Simulation summary

Compound & Symmetry & Case & Method & N(E) within ~0.4 eV of EF [states/eV per atom] \\
\hline
Ti₂AsPSe₈ & C2/m, No. 12 & - & mBEEF & 0.338 \\
Pt5InBi & P4/mmm & neutral Pt vacancy (12-fold site), 28-atom cell & DFT-LDA & 0.433 \\